Simulation summary

Crystal, Symmetry, Theory, Result
Ti3Ni4, R-3, r²SCAN, "volume of the unit cell (hexagonal axes, Z = 6) 540.4 Å³; volume per atom 12.87 Å³"
Hf2TiN3, "I4/mmm, tetragonal", HISS, volume of the unit cell (12 atoms) 130.8 Å³
Pd2NiAu, "P4/mmm, tetragonal", PBEsol, volume of the unit cell 56.77 Å³; number of atoms in the cell 4
CoTc2O8, "C2/c, monoclinic", r²SCAN, volume of the unit cell (Z = 4) 639.8 Å³; volume per atom 14.54 Å³
Ba3Pd8Hg, "R3m, rhombohedral", r²SCAN, "volume of the unit cell (hexagonal axes, Z = 3) 754.9 Å³"
IrCuAl5, Cm, SevenNet-l3i5 (machine-learned potential), volume of the unit cell 211.1 Å³; number of atoms in the cell 14; volume per atom 15.08 Å³
La4IrIn12, "Im-3m, cubic", r²SCAN, volume of the unit cell 876.9 Å³; number of atoms in the cell 34
Mg2RuGa3, "R-3m, rhombohedral", r²SCAN, volume of the unit cell (hexagonal axes) 294.9 Å³; number of atoms in the cell 18
MgSnSe2, R-3m, PET-OMat-S (machine-learned potential), volume of the unit cell (hexagonal axes) 295.1 Å³; number of formula units Z 3; volume per atom 24.59 Å³
Zn3Sn5O8, P4mm, LDA, volume of the unit cell (Z = 1) 257.5 Å³
Mo3Rh5, "Amm2, orthorhombic", r²SCAN, volume of the unit cell 227.9 Å³; number of formula units Z 2
Sc2W3Ge4, "Pnma, orthorhombic", r²SCAN, volume of the unit cell 591.8 Å³; number of atoms in the cell 36; volume per atom 16.44 Å³
Sc2Pd3Pt, R-3m, HSE06, volume of the unit cell (hexagonal axes) 309.6 Å³; number of formula units Z 3
RhMoO4, I41md, r2SCAN+U, volume of the unit cell 261.6 Å³; number of formula units Z 4
TaRhCoZn, I-4m2, SevenNet-0 (machine-learned potential), volume of the unit cell 112.5 Å³; number of atoms in the cell 8
WO2F2, "Cmcm, orthorhombic", r2SCAN+rVV10, volume of the unit cell (Z = 4) 248.8 Å³
Magnéli phase V5O9, -, r2SCAN+rVV10, volume of the unit cell (Z = 2) 276.9 Å³
LiAc2Ge3, "Fmmm, orthorhombic", r2SCAN+rVV10, volume of the unit cell 1197 Å³; number of formula units Z 8; volume per atom 24.94 Å³
Ruddlesden-Popper Ba3Zr2S7, "P42/mnm, tetragonal", RPBE, volume of the unit cell (Z = 4) 1341 Å³
Sc5TaRh6, Cmmm, r²SCAN, volume of the unit cell 396.5 Å³; number of atoms in the cell 24; volume per atom 16.52 Å³
PtPb4, "P4/nbm, tetragonal", r2SCAN+rVV10, volume of the unit cell (Z = 2) 269.1 Å³
K3Mg2VF9, P-3m1, r2SCAN+U, volume of the unit cell 196.3 Å³; number of atoms in the cell 15
CsKMnF2Cl4, "I-4m2, tetragonal", WC, volume of the unit cell 455.2 Å³; number of atoms in the cell 18
Hf2CN, C2/m, r²SCAN, volume of the unit cell (Z = 4) 191.5 Å³